Calculated properties

Task: estimate the GFN1-xTB (tight binding) result for orthorhombic ordered Si0.5Ge0.5 (Iba2, orthorhombic).
Answer: cell volume 340.6 Å³ and number of atoms in the cell 16